Task: estimate the drift-diffusion with capture rates from HSE06-corrected PBE levels and PBE couplings result for the Te–Al complex in a silicon layer with a thickness of 2 µm and a doping concentration of 1.2×10^15 cm^-3.
Answer: log₁₀ of the dark current density J_dark -21.8 A/cm²